{"formula": "hexagonal AlAsHNa", "sg": "P6_3mc", "xc": "PBE0", "lowest Γ-point phonon frequency excluding acoustic modes (imaginary reported as negative) [cm-1]": 57.26}
{"formula": "tetragonal BaGePRu2", "sg": "I4mm", "xc": "DFT-HSE06", "lowest Γ-point phonon frequency excluding acoustic modes (imaginary reported as negative) [cm-1]": 93.62}
{"formula": "orthorhombic Ag3NbO4", "sg": "Imm2", "xc": "DFT-PBEsol", "lowest Γ-point phonon frequency excluding acoustic modes (imaginary reported as negative) [cm-1]": -115.4}
{"formula": "rhombohedral IO3Rb", "sg": "R3m", "xc": "DFT-r2SCAN", "lowest Γ-point phonon frequency excluding acoustic modes (imaginary reported as negative) [cm-1]": 77.84, "mean electronic dielectric constant ε∞": 3.316, "n∞ (orientational average)": 1.821, "Δn (ne − no)": -0.133}
{"formula": "orthorhombic AlAs2B", "sg": "Pmm2", "case": "(001) plane strained biaxially by +3%", "xc": "PET-OMat-S+D3(BJ) (machine-learned potential)", "lowest Γ-point phonon frequency excluding acoustic modes (imaginary reported as negative) [cm-1]": 64.11}
{"formula": "tetragonal GaRu8", "sg": "I4/mmm", "case": "lattice parameters set to Cu8Ga values", "xc": "DFT-r2SCAN", "lowest Γ-point phonon frequency excluding acoustic modes (imaginary reported as negative) [cm-1]": 188.4}
{"formula": "WPtCd", "sg": "P4/nmm", "xc": "DFT-HSE06", "lowest Γ-point phonon frequency excluding acoustic modes (imaginary reported as negative) [cm-1]": 22.49}
{"formula": "tetragonal CoNbPtSi2", "sg": "I-4m2", "xc": "HSE12", "remark": "doubtful: the cells may be in different spin or electronic states, so their differences needn't come from the stated change", "lowest Γ-point phonon frequency excluding acoustic modes (imaginary reported as negative) [cm-1]": 80.23}
{"formula": "stannite CdCu2GeSe4", "case": "-0.8% strain applied along the [100] axis", "xc": "DFT-r2SCAN", "lowest Γ-point phonon frequency excluding acoustic modes (imaginary reported as negative) [cm-1]": 46.34}
{"formula": "tetragonal CuTi3", "sg": "P4/mmm", "xc": "DFT-PBEsol", "lowest Γ-point phonon frequency excluding acoustic modes (imaginary reported as negative) [cm-1]": 142.5}
{"formula": "tetragonal Cd4HgSeTe4", "sg": "I-4", "case": "-1.2% strain applied along the [110] axis", "xc": "DFT-PBEsol", "lowest Γ-point phonon frequency excluding acoustic modes (imaginary reported as negative) [cm-1]": 32.41}
{"formula": "In2Ga2PSb3", "sg": "R3m", "xc": "DFT-PBEsol", "lowest Γ-point phonon frequency excluding acoustic modes (imaginary reported as negative) [cm-1]": 29.51}
{"formula": "rhombohedral GeSc2Te4", "sg": "R-3m", "case": "+1.5% (0001) biaxial strain, out-of-plane dimension fixed", "xc": "DFT (LDA)", "lowest Γ-point phonon frequency excluding acoustic modes (imaginary reported as negative) [cm-1]": 43.89}
{"formula": "Nb4CuSn", "sg": "I422", "xc": "DFT-HSE06", "lowest Γ-point phonon frequency excluding acoustic modes (imaginary reported as negative) [cm-1]": 88.23}
{"formula": "BaGaAlSe4", "sg": "P4/nbm", "case": "+0.75% biaxial strain in the (001) plane", "xc": "rVV10", "lowest Γ-point phonon frequency excluding acoustic modes (imaginary reported as negative) [cm-1]": 30.42}
{"formula": "rhombohedral AsISr2", "sg": "R-3m", "xc": "PET-OMAD-S (machine-learned potential)", "lowest Γ-point phonon frequency excluding acoustic modes (imaginary reported as negative) [cm-1]": 55.35}